Simulation summary

* CaNiSnGe₂ (I4mm): PET-OMat-S (machine-learned potential) bulk elastic modulus 71 GPa
* Ca2Ni3IrGe4 (P-4m2): DFT-r2SCAN imaginary dielectric function ε_2 (interband only) at 3 eV 8.0, imaginary dielectric function ε_2 (interband only) at 5 eV 7.3
* diamond cubic Si (Fd3̄m), Bi–H defect pair (Bi_Si–Hᵢ): DFT-HSE06 complex binding energy (energy released on pairing) for Fermi energy at the valence band edge -0.31 eV, complex binding energy (energy released on pairing) for Fermi energy at mid-gap 0.83 eV, complex binding energy (energy released on pairing) for Fermi energy at the conduction band edge 1.24 eV, complex binding energy (energy released on pairing) for neutral defects 1.74 eV
* WO(PO₄) (P2₁2₁2₁): r2SCAN+U single-crystal elastic constant C11 130 GPa, single-crystal elastic constant C12 27.5 GPa, single-crystal elastic constant C13 9.8 GPa, single-crystal elastic constant C22 131 GPa, single-crystal elastic constant C23 51.6 GPa, single-crystal elastic constant C33 142 GPa
* Sr4MnTiO8 (Cmmm), neutral Mn vacancy, Mn-rich: r2SCAN+U variation of the total magnetic moment 3 μB
* Ti₂CrRh₅ (Pbam): DFT-r2SCAN net magnetic moment μ 0.3 μB per atom
* MgCoGe (P4/nmm): DFT-r2SCAN mean density of states in a window of roughly ±0.2 eV centred on E_F 0.481 states/eV per atom
* Fm3̄m YSe (100)/I4̄2d SiO₂ (001), fit 2: r2SCAN+rVV10 minimum atom–atom distance between film and substrate 2.07 Å
* Cs2Mg3Te4 (Ibam): r2SCAN+rVV10 volume 37 Å3/atom
* Ca5LaPd6 (Cmmm): DFT-r2SCAN EFG tensor eigenvalue V_zz for La 1.92 ×10²¹ V/m², EFG asymmetry parameter η at the La site 0.65, magnitude of e²qQ/h at the La site 9.59 MHz, highest ν_NQR(La) 1.96 MHz
* Cr₃Si (Fm3̄m): DFT-PBEsol bulk elastic modulus 232 GPa
* (101) Ag₂GaBSe₄ surface (I4̄), outermost layer Ag, subsurface Se and Ag, from the bulk band edges: DFT-r2SCAN VBM depth below vacuum 5.2 eV